Q: What does GGA-PBEsol give for PrIrPt (Imma, orthorhombic)?
A: The volume per atom is 18.1 Å³ per atom.

Task: estimate the GGA-PBEsol result for Sr₂As₂O₂S₃ (C2/m, monoclinic).
Answer: directional harmonic mean hole mass ⟨1/m_h*⟩⁻¹ 0.369 mₑ, Voigt–Reuss–Hill shear modulus 28.89 GPa, Young's modulus (Voigt–Reuss–Hill average) 71.77 GPa, Poisson's ratio (Hill) 0.242 and longitudinal wave speed c_L in a polycrystal 4.471 km s⁻¹

Task: estimate the r2SCAN+rVV10 result for amorphous SiO₂-B₂O₃ (molar ratio 88.3:11.7) (remark: a learned potential made the glass; the cells have voids).
Answer: average Born effective charge of B 2.20 e, average Born effective charge of O -1.58 e and average Born effective charge of Si 3.21 e

Q: What does r²SCAN give for BaRhGe₂ (Cmcm, orthorhombic)?
A: The real relative permittivity (n² − k²) at 633 nm is -3.0 and the optical dielectric constant (imaginary part, 633 nm) is 11.

Q: What does r²SCAN give for Ca3Al2N4 (P212121)?
A: The energy separation between the two highest valence bands is 0.00 eV.

Q: What does r²SCAN give for Ba₅SrAu₃ (P2/m, monoclinic)?
A: The Fermi-level DOS projected onto Ba 5d orbitals (per eV per Ba atom) is 0.84, the Fermi-level DOS projected onto Sr 4d orbitals (per eV per Sr atom) is 0.51 and the Fermi-level DOS projected onto Au 5d orbitals (per eV per Au atom) is 0.023.

Q: What does r2SCAN+rVV10 give for a random alloy of W(S₁₋ₓSeₓ)₂ (x = 0.625) (P6₃/mmc, hexagonal)?
A: The volume per atom is 19.8 Å³ per atom.

Task: estimate the r²SCAN result for the (101) face of Zr₂Ni₂GaBi (I-42d, tetragonal) (outermost layer half a layer of Ni, subsurface ZrBi, Ni and ZrGa, from the bulk band edges).
Answer: E_vac − E_VBM 4.30 eV

Q: What does r2SCAN+U give for SrNiTeO₆ (P312, trigonal)?
A: The mean phonon frequency ⟨ω⟩ for Sr atoms is 130 1/cm, the mean phonon frequency ⟨ω⟩ for Ni atoms is 367 1/cm, the mean phonon frequency ⟨ω⟩ for Te atoms is 252 1/cm and the mean phonon frequency ⟨ω⟩ for O atoms is 475 1/cm.

Q: What does r2SCAN + spin-orbit coupling give for BaCaTe2 (R-3m)?
A: The undoped a-axis Seebeck coefficient at 900 K is -272 uV/K and the thermoelectric power of the undoped crystal parallel to the c axis at 900 K is -258 uV/K.

Task: estimate the r2SCAN shifted to the HSE06 gap result for SrGeWO₆ (P312, trigonal).
Answer: refractive index at 589 nm (E ⊥ c) 2.06 and n_c(589 nm) 1.95

Task: estimate the r²SCAN result for TiNi4Rh (P6/mmm).
Answer: saturation magnetisation μ_0M_s 0.24 T and spin polarization at the Fermi level -80 %

Q: What does r²SCAN give for ScZrGe₄ (Amm2, orthorhombic)?
A: The shear elastic modulus is 72.8 GPa, the E-modulus is 176 GPa, the Poisson ratio is 0.21, the density ρ is 6.45 g/cm³, the bulk modulus is 97.0 GPa and the universal elastic anisotropy (A_U) is 0.35.

Task: estimate the r²SCAN result for the (110) surface of Zr5Si2Te (I4/mcm) (ending in 2 Zr over Si).
Answer: electron work function 3.26 eV

Task: estimate the r²SCAN result for ZnIr₂S₄ (Fd-3m, cubic).
Answer: largest ω_LO among the polar modes 360 1/cm

Task: estimate the r2SCAN+rVV10 result for CaMg₅Sb₄ (P-3m1, trigonal).
Answer: heat of formation -0.68 eV atom⁻¹

Q: What does r²SCAN give for Ag₂ZrSe₂S (C2/m, monoclinic)?
A: The Ag 4d orbital occupancy per atom is 9.8, the silver 4d band centre (filled states only, valence band top at zero) is -4.01 eV, the Zr 4d orbital occupancy per atom is 2.7, the Se 4p orbital occupancy per atom is 4.7, the selenium 4p band centre (filled states only, valence band top at zero) is -2.84 eV and the S 3p orbital occupancy per atom is 4.7.

Q: What does r2SCAN+D4 give for B₃GaAs₄ (P3m1, trigonal) (remark: doubtful: it includes the strain energy of another functional's geometry)?
A: The heat of formation is -0.02 eV atom⁻¹.

Task: estimate the r2SCAN+rVV10 with HSE06 band edges result for fcc Au(111) on top of monoclinic LuTaO₄(010) (remark: this method failed a lab check: a barrier's change between two metals on one substrate).
Answer: barrier height Φ_Bn 1.74 eV and barrier height Φ_Bp 3.97 eV

Q: What does r2SCAN + spin-orbit coupling give for electrons in LaIrGe₃ (I4mm, tetragonal) (remark: The undoped crystal's own electrons and holes change the coefficient by 10 μV/K or more up to 10²¹ per cm³ at 300 K, up to 10²¹ at 600 K and up to 10²¹ at 900 K, and the second set's often at heavier doping and lower temperature too. Those values, of which some even have their sign reversed, hang on the overlap, and on giving electrons and holes the same relaxation time. HSE06 gives these bands no gap)?
A: The S at carrier concentration 1e+18 cm⁻³ and T = 600 K is 4 uV/K, the S at carrier concentration 1e+19 cm⁻³ and T = 600 K is 4 uV/K, the S at carrier concentration 1e+20 cm⁻³ and T = 600 K is 4 uV/K and the S at carrier concentration 1e+21 cm⁻³ and T = 600 K is 3 uV/K.

Q: What does rev-vdW-DF2 give for SnSbTe₃ (R-3, rhombohedral)?
A: The volume per atom is 34.4 Å³ per atom.

Task: estimate the GGA-PBEsol result for Y₄GaScN₆ (C2/m, monoclinic).
Answer: electron effective mass 0.25 mₑ

Task: estimate the r2SCAN with HSE06 band edges result for a Mg-for-In substitution (MgIn) in In(NO₃)₃ (Cc, monoclinic) (remark: further charges may be stable).
Answer: acceptor ionization energy (0/-) 1.46 eV and trap depth E_c − E_t (0/-) 3.85 eV

Q: What does GGA-PBEsol give for Co₂Ag₃Cu₃ (Amm2, orthorhombic)?
A: The d_max from Ag to its first coordination shell is 2.943 Å.